Q: What does r2SCAN+rVV10 give for AlZnSbTe in R3m (T = 600 K)?
A: The frequency below which heat is carried (50%) is 41 cm-1 and the frequency below which heat is carried (90%) is 84 cm-1.

Q: What does HSE06 give for Zr at the Si position (Zr_Si) in a-Si3N4 (remark: this method failed its lab check in oxides; a learned potential made the glass; the carrier often lies away from the defect)?
A: The standard deviation over sites of the transition level above valence band (+1/0) is 0.11 eV.

Q: What does r2SCAN+SOC give for CsMg4PAs2 in P4/mmm (-2% biaxial strain in the (100) plane)?
A: The calculated smallest direct gap is 1.533 eV.

Task: estimate the HSE12s result for A15 V3Sn in Pm-3n (-0.5% biaxial strain in the (111) plane).
Answer: calculated band gap 0.00 eV
In the lab, unstrained V3Sn (A15, Pm-3n) shows a band gap of 0 eV (a metal, no gap).

Task: estimate the r2SCAN+rVV10 shifted to the HSE06 gap result for ErSI in Pmmn.
Answer: refractive index at 589 nm (along a) 2.35, refractive index at 589 nm (along b) 2.27 and refractive index at 589 nm (along c) 2.23

Q: What does r2SCAN+U give for Ta2FeMg2O8 in C2/c?
A: The energy above hull is 12 meV/atom, the density is 6.74 g/cm³ and the formation energy with spin-orbit coupling is -2.928 eV/atom.

Task: estimate the r2SCAN result for amorphous tantalum silicon lanthanum oxide (Si/(Ta+Si+La) = 0.21, La/(Ta+Si+La) = 0.09) (remark: a learned potential made the glass).
Answer: static dielectric constant 15.413

Task: estimate the r2SCAN + SOC result for MgRbH3 in R-3m.
Answer: valence spin splitting 0.00 meV, valence spin splitting coefficient α 0.00 eV Å, conduction spin splitting 0.00 meV and conduction spin splitting coefficient α 0.00 eV Å

Q: What does PET-MAD-S 1.6 (machine-learned potential) give for Zn6Ti2Sc in P6/mmm?
A: The formation energy is -0.30 eV/atom.

Task: estimate the r2SCAN result for Ag3LaS3 in R-3.
Answer: field gradient Vzz (S) -1.95 ×10²¹ V/m², field gradient's asymmetry (S) 0.45, quadrupole coupling size (S) 3.28 MHz and highest NQR line (S) 1.69 MHz

Task: estimate the r2SCAN result for ordered Mg0.5Zn4.5Cu in I41/amd.
Answer: magnetic moment 0.00 μB/atom

Q: What does r2SCAN+rVV10 give for AgCeFrTe3 in P21/m?
A: The calculated least direct gap is 0.24 eV, the calculated band gap with spin-orbit coupling is 0.13 eV and the calculated least direct gap with spin-orbit coupling is 0.19 eV.

Task: estimate the r2SCAN+rVV10 result for C22H18Cl4O4 in C2/m.
Answer: energy above hull 230 meV/atom, cohesive energy 4.97 eV/atom and density 1.64 g/cm³

Q: What does r2SCAN give for RhMn2Hf3 in P4/mmm?
A: The Curie temperature is 164 K, the mean field temperature is 199 K and the Curie Weiss temperature is 199 K.

Q: What does HSE06 give for a neutral vacant Nb site (Va_Nb) in W5Nb3 in Im-3m (Nb-rich environment, 32 atoms per supercell) (remark: doubtful: it includes the strain energy of another functional's geometry)?
A: The formation energy is 5.61 eV.

Q: What does r2SCAN+rVV10 give for a-Te-Se-As (46 at.% Se and 5 at.% As, balance Te) (remark: a learned potential made the glass)?
A: The static dielectric constant is 29.0.

Task: estimate the r2SCAN result for Sc6CrO12 in R-3.
Answer: elastic constant (C11) 244 GPa, elastic constant (C12) 169 GPa, elastic constant (C13) 120 GPa, elastic constant (C33) 310 GPa, elastic constant (C44) 88.1 GPa and elastic constant (C14) -25.5 GPa

Task: estimate the r2SCAN+rVV10 with HSE06 band edges result for a Ca3PN(110)/CuAlS2(101) heterostructure.
Answer: valence offset (film less substrate) 1.87 eV and conduction offset (film less substrate) 0.353 eV

Task: estimate the r2SCAN+U result for PbNiSe2O8 in R-3.
Answer: Curie Weiss temperature 4.9 K

Q: What does r2SCAN give for PdNaPS4 in I4/mcm (T = 300 K)?
A: The median speed (heat carriers along the best direction) is 3.6 km/s and the median lifetime (heat carriers along the best direction) is 2.1 ps.

Q: What does MACE-MPA-0 (machine-learned potential) give for Nb3HfO6 in R-3?
A: The shear modulus (Hill average) is 51.27 GPa, the Young's modulus (Hill average) is 136.2 GPa, the elastic constant C11 is 197.1 GPa, the elastic constant C12 is 100.9 GPa, the elastic constant C13 is 100.6 GPa and the elastic constant C33 is 192.4 GPa.

Task: estimate the PBE+D3 result for LaRu4P12 in Im-3.
Answer: volume 15.2 Å³/atom

Q: What does PET-OMAD-S (machine-learned potential) give for SnAuV4C2 in P-6m2?
A: The formation energy is -0.43 eV/atom.

Task: estimate the r2SCAN result for Co2CrV in P4/mmm.
Answer: states at the Fermi level per eV per atom of its element (V 3d) 1.15, states at the Fermi level per eV per atom of its element (Cr 3d) 0.65 and states at the Fermi level per eV per atom of its element (Co 3d) 0.24

Task: estimate the r2SCAN result for FeCoS3 in Cmc21.
Answer: resistivity times mean free path along worst axis 530 ×10⁻¹⁶ Ω m²

Task: estimate the r2SCAN result for Sc4SbTe2Se in P2/m.
Answer: unscreened plasma energy of free electrons 3.24 eV, least unscreened plasma energy over polarisations 2.72 eV, lowest plasmon 16.55 eV, sunlight absorbed by an opaque piece 58 %, daylight through a 10 nm film 50 % and width of hyperbolic range 0.00 eV

Task: estimate the r2SCAN+rVV10 result for Cu3AuPd2 in P4/mmm.
Answer: formation energy -0.13 eV/atom

Q: What does r2SCAN give for Sn3GaMg4Sr2 in P-4m2?
A: The calculated band gap with spin-orbit coupling is 0.00 eV.

Task: estimate the r2SCAN+rVV10 result for CdTlRbS3 in Cc (temperature: 300).
Answer: lattice thermal conductivity in its best direction at 300 K by the Boltzmann equation in r2SCAN 0.56 W/(m K), mean lattice thermal conductivity with one isotope of each element at 300 K by the Boltzmann equation in r2SCAN 0.47 W/(m K), share of the heat-carrying phonons' scattering that is by four-phonon collisions at 300 K by the Boltzmann equation in r2SCAN 20.2 %, free path beyond which half of the heat is carried at 300 K by the Boltzmann equation in r2SCAN 21.7 nm, lattice thermal conductivity along a at 300 K by the Boltzmann equation in r2SCAN 0.54 W/(m K) and lattice thermal conductivity along b at 300 K by the Boltzmann equation in r2SCAN 0.56 W/(m K)

Task: estimate the r2SCAN+U+rVV10 result for Cr2TeO6 in P42/mnm.
Answer: magnetic moment 0.00 μB/atom

Q: What does r2SCAN+rVV10 with HSE06 band edges give for antisite Cd on the Ag sublattice (Cd_Ag) in AlCdAgTe3 in Cm (at the chemical potential limit most favorable to the defect)?
A: The formation energy with Fermi level at valence band top (charge +1) is -0.24 eV, the formation energy with Fermi level at valence band top (charge 0) is 1.07 eV and the formation energy with Fermi level at valence band top (charge -1) is 2.81 eV.

Task: estimate the r2SCAN+U result for BiNiTaO6 in P42nm.
Answer: rms displacement at 298 K (Bi, c) 0.055 Å, rms displacement at 298 K (Bi, perpendicular to c) 0.066 Å, rms displacement at 298 K (Ni, c) 0.061 Å, rms displacement at 298 K (Ni, perpendicular to c) 0.070 Å, rms displacement at 298 K (Ta, c) 0.057 Å and rms displacement at 298 K (Ta, perpendicular to c) 0.067 Å